- Pd6C in C2/m: r²SCAN formation energy 0.0 eV per atom
- Ag2NaCl3 in I4/mmm, tetragonal: AM05 (remark: doubtful: it includes the strain energy of another functional's geometry) formation energy -0.9 eV per atom
- Cr5B6 in Cmmm: r²SCAN formation energy -0.4 eV per atom
- CmCu2P2 in P-3m1, trigonal: r²SCAN formation energy -0.8 eV per atom
- CrRh2Sn in Fm-3m: MACE-MPA-0 (machine-learned potential) formation energy -0.3 eV per atom
- CoMg2SrH8 in P-3m1, trigonal: r²SCAN formation energy -0.4 eV per atom
- GaIn3Li4 in P4/mmm, tetragonal: PET-OMat-S (machine-learned potential) (remark: doubtful: it relaxed to a cell whose proportions differ from the given one's by over 8%) formation energy -0.3 eV per atom
- GeBiTe3 in P21/m, monoclinic: DFT-LDA (remark: doubtful: it includes the strain energy of another functional's geometry) formation energy -0.1 eV per atom
- orthorhombic CuLa2O4: r²SCAN+U formation energy -2.9 eV per atom
- cubic RuSe2: r²SCAN formation energy -0.5 eV per atom; vs lab value: formation enthalpy -38.6 kcal/mol (298 K)
- GaZn2La3 in Cmmm, orthorhombic: r²SCAN formation energy -0.4 eV per atom
- K6AsBi in P-6m2: WC formation energy -0.4 eV per atom
- YPtSi3 in I4mm: r²SCAN formation energy -0.8 eV per atom
- Pd2Na in Fd-3m, cubic: GGA-PBEsol formation energy -0.1 eV per atom
- Tl2O3 in Ia-3, cubic: RPBE formation energy -0.5 eV per atom; vs lab value: formation enthalpy -390.6 kJ/mol (298 K)
- Mo3Al2O12 in R-3c, rhombohedral: r²SCAN formation energy -2.5 eV per atom